{"compound": "hexagonal barium zirconium selenide", "method": "r2SCAN+rVV10", "cell volume V [Å³]": 283.3, "number of formula units Z": 2, "volume per atom [Å³]": 28.33}
{"compound": "PdPtBr6", "space_group": "R-3, No. 148", "method": "DFT-PBEsol", "cell volume V (hexagonal axes) [Å³]": 582.1, "number of formula units Z": 3}
{"compound": "InVTe3", "space_group": "P21/m", "method": "r2SCAN+rVV10", "cell volume V (Z = 2) [Å³]": 299.2}
{"compound": "V2MoSe6", "space_group": "P63/mmc, No. 194", "method": "r2SCAN+rVV10", "cell volume V [Å³]": 370.8, "number of formula units Z": 2}